NiTa$_2$B$_2$ (P4/mbm, #127) | r²SCAN | hull distance 76 meV per atom | atomisation energy per atom 7.27 eV/atom | Fermi-level density of states 0.46 per eV per atom | γ$_{bare}$ 5.45 mJ/(mol K²) | density 13.22 g cm⁻³ | ΔH$_f$ (incl. SOC) -0.680 eV/atom
BaSrGa2Ge2 (P63/mmc) | r²SCAN | hull distance 3 meV per atom | atomisation energy per atom 3.52 eV/atom | Fermi-level density of states 0.47 per eV per atom | γ$_{bare}$ 6.72 mJ/(mol K²) | density 5.36 g cm⁻³
Mg3Cu8Ge (R3m) | r²SCAN | hull distance 63 meV per atom | atomisation energy per atom 3.42 eV/atom | Fermi-level density of states 0.36 per eV per atom | γ$_{bare}$ 10.2 mJ/(mol K²) | density 6.57 g cm⁻³
Ni$_3$V$_3$Ta$_6$C$_2$ (Imm2, #44) | r²SCAN | hull distance 0.0 meV per atom | atomisation energy per atom 6.93 eV/atom | Fermi-level density of states 0.71 per eV per atom | γ$_{bare}$ 23.5 mJ/(mol K²) | density 12.65 g cm⁻³ | ΔH$_f$ (incl. SOC) -0.442 eV/atom
PdMgCa (P$\bar{6}$2m, #189) | r²SCAN | hull distance 9 meV per atom | atomisation energy per atom 3.22 eV/atom | Fermi-level density of states 0.35 per eV per atom | γ$_{bare}$ 2.46 mJ/(mol K²) | density 4.24 g cm⁻³
AuPd$_5$Zr$_6$ (C2/m, #12) | r²SCAN | hull distance 75 meV per atom | atomisation energy per atom 5.43 eV/atom | Fermi-level density of states 0.87 per eV per atom | γ$_{bare}$ 24.6 mJ/(mol K²) | density 9.56 g cm⁻³ | ΔH$_f$ (incl. SOC) -0.599 eV/atom
Pd$_2$HgKF$_8$ (P$\bar{1}$, #2) | r²SCAN | hull distance 72 meV per atom | atomisation energy per atom 3.12 eV/atom | Fermi-level density of states 0.19 per eV per atom | γ$_{bare}$ 5.3 mJ/(mol K²) | density 5.46 g cm⁻³ | ΔH$_f$ (incl. SOC) -1.735 eV/atom
Pt$_8$La$_3$Sb (R3m, #160) | r²SCAN | hull distance 63 meV per atom | atomisation energy per atom 5.98 eV/atom | Fermi-level density of states 0.54 per eV per atom | γ$_{bare}$ 15.1 mJ/(mol K²) | density 14.4 g cm⁻³ | ΔH$_f$ (incl. SOC) -0.959 eV/atom